Computed values

P6_3/mmc Mg(0001) on P6/mmm LaZn5(0001) / r²SCAN+rVV10 / work of separation W_sep: 2.29 J/m2 / shortest nearest-neighbor distance across the interface: 2.76 Å / ΔΦ (film relative to the substrate): -0.853 eV
F-43m GaN(110) on P2/c MgWO4(010) / r²SCAN+rVV10 / work of separation W_sep: 0.81 J/m2 / shortest nearest-neighbor distance across the interface: 2.02 Å / interface dipole potential: 0.64 eV
Pnma SrY2O4(001) on Cmc2_1 BaMgF4(010) / r²SCAN+rVV10 / work of separation W_sep: 0.914 J/m2 / shortest nearest-neighbor distance across the interface: 2.00 Å / interface dipole potential: 0.100 eV
F-43m AlP(111)A on I4/mcm TlInSe2(100) / r²SCAN+rVV10 / work of separation W_sep: 0.86 J/m2 / shortest nearest-neighbor distance across the interface: 2.26 Å / interface dipole potential: -0.90 eV
P4_2/n Nb3Si(100) on I4_1/a CaWO4(001) / r²SCAN+rVV10 (remark: this method failed a lab check: work of separation) / work of separation W_sep: 1.80 J/m2
Pm-3m ScAl3(111) on Fm-3m Au(111) / r²SCAN+rVV10 / work of separation W_sep: 3.05 J/m2 / shortest nearest-neighbor distance across the interface: 2.63 Å / ΔΦ (film relative to the substrate): -0.812 eV
interface between Co(0001) and HfO2(001) (baddeleyite structure) / r²SCAN+rVV10 (remark: this method failed a lab check: a work of adhesion's change between two substrates) / work of separation W_sep: 1.57 J/m2 / min(W_sep, 2γ_metal): 1.57 J/m2 / equilibrium wetting angle θeq: 113 degrees
Fm-3m Pt(111) on F-43m CdTe(111)B, lattice match 3 / r²SCAN+rVV10 (remark: this method failed a lab check: work of separation) / work of separation W_sep: 1.74 J/m2
Cr(110) on InTaO4(010) (wolframite structure) / r²SCAN+rVV10 (remark: this method failed a lab check: a work of adhesion's change between two substrates) / work of separation W_sep: 2.41 J/m2 / min(W_sep, 2γ_metal): 2.41 J/m2 / equilibrium wetting angle θeq: 103 degrees
P6_3/mmc Cr2AlC(10-10) on P6/mmm LaZn5(10-10) / r²SCAN+rVV10 / work of separation W_sep: 2.57 J/m2 / shortest nearest-neighbor distance across the interface: 2.55 Å / ΔΦ (film relative to the substrate): 0.269 eV
Fm-3m NaI(100) on Fm-3m SrSe(100) / r²SCAN+rVV10 / work of separation W_sep: 0.617 J/m2 / shortest nearest-neighbor distance across the interface: 3.00 Å / interface dipole potential: 0.349 eV
interface between Au(001) and NaCl(001) (rock salt structure) / r²SCAN+rVV10 (remark: this method failed a lab check: a work of adhesion's change between two substrates) / work of separation W_sep: 0.44 J/m2 / min(W_sep, 2γ_metal): 0.44 J/m2 / equilibrium wetting angle θeq: 133 degrees
R-3m RbYS2(10-11) on I-42d AgAlS2(110) / r²SCAN+rVV10 / work of separation W_sep: 0.607 J/m2 / shortest nearest-neighbor distance across the interface: 2.24 Å / interface dipole potential: -2.24 eV
interface between RuAl(110) and Sr-terminated SrHfO3(101) (orthorhombic perovskite structure) / r²SCAN+rVV10 (remark: this method failed a lab check: a work of adhesion's change between two substrates) / work of separation W_sep: 1.11 J/m2 / min(W_sep, 2γ_metal): 1.11 J/m2 / equilibrium wetting angle θeq: 126 degrees
I-42d CdSnP2(110) on Pm-3m UO3(110) / r²SCAN+rVV10 / work of separation W_sep: 1.14 J/m2 / shortest nearest-neighbor distance across the interface: 2.14 Å / interface dipole potential: -0.0162 eV
Cmcm ScGe(001) on Ima2 Ca2Al2O5(110) / r²SCAN+rVV10 (remark: this method failed a lab check: work of separation) / work of separation W_sep: 1.83 J/m2